{"compound": "Hf3TiZn4", "space_group": "Im-3m", "method": "r²SCAN", "electronic density of states near the Fermi level (within about 0.4 eV) [states/eV per atom]": 0.465, "ω_max(Γ) of the simulation cell [cm⁻¹]": 253.0}
{"compound": "Cu4Al", "space_group": "P213", "system": "(001) in-plane biaxial strain of +3%, no out-of-plane cell relaxation", "method": "LAK", "remark": "doubtful", "electronic density of states near the Fermi level (within about 0.4 eV) [states/eV per atom]": 0.279}
{"compound": "Y2InSc3O6", "space_group": "C2/m", "method": "HSE06", "electronic density of states near the Fermi level (within about 0.4 eV) [states/eV per atom]": 0.257, "ω_max(Γ) of the simulation cell [cm⁻¹]": 644.4, "ΔH_mix relative to YScO2 (R-3m) and InScO2 (R-3m) [meV per atom]": 21.75}
{"compound": "W3ZrS7Te", "space_group": "P3m1", "system": "pressure: 1 GPa", "method": "rev-vdW-DF2", "remark": "doubtful: the average over energy may be far from the value at the Fermi level itself, and can even change the other way", "electronic density of states near the Fermi level (within about 0.4 eV) [states/eV per atom]": 0.165}